Calculated properties

compound & theory & interface energy per unit area [J/m2] \\
\hline
Ni$_3$Si–AlGaN$_2$(0001) interface & r2SCAN meta-GGA & 1.71 \\